Zr2CS MAX phase (P63/mmc) | PBEsol | total magnetic moment 0.00 μB/formula unit
cubic lithium hydride (#225) | r2SCAN | total spin moment per formula unit 0.00 μB